Computed values

1. Sr3SSe2 [P-3m1]: PET-MAD-S 1.6 (machine-learned potential) volume of the conventional unit cell (Z = 1) 178.3 Å³
2. Sr2GaSbO6 [I4/m]: MACE-MPA-0 (machine-learned potential) unit-cell volume (Z = 2) 254.2 Å³
3. MgZnO2 [P3m1]: DFT (PBE) unit cell volume (12 atoms) 147.4 Å³, volume per atom 12.29 Å³
4. Hf4Ta2In5 [C2/c]: DFT (PBE) unit cell volume (Z = 4) 958.5 Å³
5. Pb6S5Se [P-3m1]: DFT (PBEsol) unit cell volume 313.5 Å³, number of formula units Z 1
6. Hf3Au2Ga4 [C2/m]: DFT (r2SCAN) cell volume (Z = 2) 316.1 Å³, volume per atom 17.56 Å³
7. LiAlHf2O6 [P4/mmm]: DFT (r2SCAN) volume of the conventional unit cell 127.9 Å³, number of atoms in the cell 10, volume per atom 12.79 Å³
8. C2HgN2Se2 [C2/m]: rev-vdW-DF2 conventional cell volume 304.7 Å³, number of formula units Z 2, volume per atom 21.77 Å³
9. Ba2CuZnGa2 [P-6m2]: DFT (PBEsol) unit cell volume 158.5 Å³, number of atoms in the cell 6, volume per atom 26.42 Å³
10. In2Al6N4Sb3As [Cm]: DFT (PBEsol) unit-cell volume 635.7 Å³, number of atoms in the cell 32, volume per atom 19.86 Å³
11. GaSiCN [P3m1]: PET-OMat-S (machine-learned potential) unit-cell volume (4 atoms) 44.06 Å³, volume per atom 11.02 Å³
12. ZrNF [P21/c]: DFT (r2SCAN) volume of the conventional unit cell (12 atoms) 152.0 Å³